{"compound": "LiPb2F5", "space_group": "C2/m", "method": "r2SCAN", "volume per atom [A^3/atom]": 15.1}
{"compound": "ordered InSb₀.₁P₀.₃As₀.₆", "space_group": "P1", "method": "rSCAN", "remark": "doubtful: it includes the strain energy of another functional's geometry", "ΔE_mix vs. C2 In₅P₂As₃ and C2 In₅Sb₂As₃ [meV/atom]": 6.981}